{"compound": "tetragonal PbTiO3", "space_group": "P4mm, tetragonal", "method": "PBEsol", "remark": "doubtful: two programs disagree under PBEsol", "average linear CTE at room temperature [×10⁻⁶ K⁻¹]": 0.835, "observed": "linear thermal expansion coefficient -4.5 10⁻⁶/K (298 to 623 K)"}
{"compound": "rock-salt BaO", "space_group": "Fm-3m, cubic", "method": "PBEsol", "remark": "doubtful: two programs disagree under PBEsol", "average linear CTE at room temperature [×10⁻⁶ K⁻¹]": 15.11, "observed": "linear thermal expansion coefficient 17.8 10⁻⁶/K (B1, 293 to 1148 K)"}